Computed values

ordered CdSe0.5Te0.5 [R3m, no. 160], biaxially strained by +1% in the (0001) plane by GGA-PBEsol => strain component in the direction normal to (0001) -0.875 %
intermetallic IrCd4 [Im-3m, no. 229] by PBEsol with the coupling to phonons => Sommerfeld coefficient 8.88 mJ/(mol K²)